First-principles data

When Zn<sub>3</sub>Mo<sub>2</sub>O<sub>9</sub> (101) [P2<sub>1</sub>/m] on a ZnP<sub>2</sub> (001) [P4<sub>3</sub>2<sub>1</sub>2] substrate, coincidence cell 2 is calculated with r²SCAN+rVV10 with HSE06 band edges, the hole barrier from the film into the substrate is -2.26 eV and the electron barrier from the substrate into the film is 0.0181 eV.
We ran PET-OMAD-S+D3(BJ) (machine-learned potential) on InAl4As4Sb in R3m and found that its C<sub>44</sub> is 26.60 GPa, its Hill-averaged Poisson ratio is 0.298, its Vickers hardness predicted by an empirical model is 4.527 GPa, its aggregate compressional wave velocity V<sub>P</sub> is 4.870 km/s, its transverse elastic wave velocity in the polycrystal is 2.613 km/s and its Debye temperature derived from elastic moduli is 299.7 K.
When orthorhombic Hg<sub>2</sub>ZnS<sub>3</sub> in Imm2 (wavelength: 1550, thickness: 1000, diameter: 20, bias: 1, gap: own, bands: hse06) is calculated with a photodiode's simulation (drift-diffusion, with r²SCAN+rVV10's gap, HSE06's carriers and r²SCAN+rVV10's spectrum), the QE (λ = 1550 nm) is 88 % and the saturation current density J<sub>sat</sub> is 460.2 A/cm².
We ran r²SCAN+U on trigonal Li<sub>2</sub>NiO<sub>2</sub> in P-3m1 and found that its total magnetic moment per atom is 0.00 μ_B/atom.
When Am4ZrO10 in R-3m is calculated with r2SCAN meta-GGA, the total magnetic moment per atom is 1.33 μ_B/atom.
When NiIr5 in Cm is calculated with r2SCAN meta-GGA, the elastic constant C<sub>46</sub> is 33.0 GPa.
We ran r²SCAN with HSE06 band edges on chlorine at an interstitial site in cubic GaAs (in the growth regime where the defect forms most readily) and found that its formation energy for E<sub>F</sub> in the middle of the band gap is 3.36 eV.
We ran r2SCAN meta-GGA on Hf2VCo3 in R-3m and found that its CIELAB lightness is 81, its CIE a* is -2, its CIE b* is -1 and its chroma C* is 2.
When the Rh<sub>2</sub>O<sub>3</sub> (010) [Pbcn]/LaAlO<sub>3</sub> (10-14) [R-3c] interface, coincidence cell 2 is calculated with r²SCAN+rVV10, the work of interfacial separation is 3.26 J/m^2, the shortest nearest-neighbor distance across the interface is 1.94 angstrom and the interfacial dipole shift is 1.36 eV.
When Br6Na2Th in P-31m is calculated with MACE-MPA-0+D3(BJ) (machine-learned potential) (remark: without LO-TO splitting), the highest-frequency Γ mode without LO–TO splitting is 192 cm-1.
When half-Heusler TaCoSn in F-43m is calculated with r2SCAN meta-GGA, the isochoric specific heat capacity (298 K) is 0.194 J g⁻¹ K⁻¹.
When CsTiW2O8 in C2/m is calculated with r²SCAN+U, the convex hull distance ΔE<sub>hull</sub> is 70 meV atom⁻¹ and the density ρ is 4.79 g/cm3.
We ran r²SCAN+rVV10 on triclinic C<sub>9</sub>H<sub>10</sub>NO<sub>9</sub>Sm in P-1 and found that its nearest-neighbour H–O distance is 0.97 angstrom, its nearest-neighbour N–H distance is 1.03 angstrom, its nearest-neighbour H–C distance is 1.08 angstrom, its nearest-neighbour C–O distance is 1.24 angstrom, its nearest-neighbour N–C distance is 1.36 angstrom and its nearest-neighbour C–C distance is 1.37 angstrom.
We ran r²SCAN+rVV10 on the (001) face of monoclinic InSb<sub>3</sub>O<sub>6</sub> in P2<sub>1</sub> and found that its γ<sub>surf</sub> is 0.34 J/m^2.
When LaCuSeS in P21/c is calculated with r2SCAN meta-GGA, the electron–LO-phonon coupling constant α<sub>e</sub> is 0.956, the electron polaron stabilization energy is 25 meV, the polaron effective mass m*<sub>p</sub> (electron) is 0.51 mₑ, the dimensionless Fröhlich hole–phonon coupling constant is 1.02, the hole polaron stabilization energy is 27 meV and the m* (hole polaron) is 0.56 mₑ.
When Ir-193 Mossbauer data on hexagonal Zr<sub>3</sub>NiIr<sub>2</sub>Zn<sub>3</sub> in P-62m is calculated with r2SCAN meta-GGA, the isomer shift (IS) at the Ir site relative to Ir metal is 2.14 mm/s.